r2SCAN predicts that YPtSi (space group #62) has a unit-cell volume (Z = 4) of 223.6 Å³.

r2SCAN predicts that delafossite copper scandium oxide (space group #166) has a unit-cell volume (hexagonal axes) of 152.5 Å³ and a number of formula units Z of 3.

PBEsol predicts that Sc3InAl2N6 (space group #5) has a unit-cell volume (Z = 2) of 251.9 Å³.

HSEsol gives silicon carbide (space group #58) a unit-cell volume of 247.2 Å³, a number of atoms in the cell of 24 and a volume per atom of 10.30 Å³.

rVV10 predicts that SrPbCl2I2 (space group #2) has a unit-cell volume (Z = 2) of 434.0 Å³.

PET-OMat-S (machine-learned potential) gives TaNiCo4 (space group #216) a unit-cell volume of 286.9 Å³ and a number of atoms in the cell of 24.

r²SCAN+D3(BJ) predicts that H2Sb2ZrO6 (space group #164) has a unit-cell volume of 164.2 Å³ and a number of formula units Z of 1.

rVV10 gives Mo2Si (space group I4/mmm) a unit-cell volume of 89.55 Å³ and a number of formula units Z of 2.

HSE06 gives CuAu-I-type IrMn a unit-cell volume (2 atoms) of 28.91 Å³.

MACE-MPA-0 (machine-learned potential) gives Ca8Bi3AsO2 (space group #38) a unit-cell volume of 741.3 Å³ and a number of formula units Z of 2.

r2SCAN gives BiTi2PS2 (space group #166) a unit-cell volume (hexagonal axes) of 358.9 Å³ and a number of formula units Z of 3.

r2SCAN predicts that Ba7Y3O2 (space group Cmmm) (remark: doubtful: it relaxed to a cell whose proportions differ from the given one's by over 8%) has a unit-cell volume (Z = 2) of 939.7 Å³.